Ba$_6$Si$_2$OS (space group #14)
functional: HSE06
calculated band gap: 1.13 eV